Crystal & Theory & Remark & Calculated band gap E$_{g}$ of the slab [eV] \\
\hline
a-SiO$_{2}$/largely crystalline HfO$_{2}$ with a dipole layer of mixed oxide, 50% La plus 50% Lu, dosed at 3.6×10¹⁴ cations cm⁻² & r2SCAN with HSE06's opening & a learned potential made the glass; this method failed its lab check & 5.015 \\
amorphous SiO2/largely crystalline HfO2 with an oxide layer of 75% Nb and 25% Ba & r2SCAN with HSE06's opening & a learned potential made the glass & 4.189 \\
SiO$_{2}$(amorphous)/HfO$_{2}$(largely crystalline) with a layer of 75% P–25% Zr mixed oxide & r2SCAN with HSE06's opening & a learned potential made the glass & 4.783 \\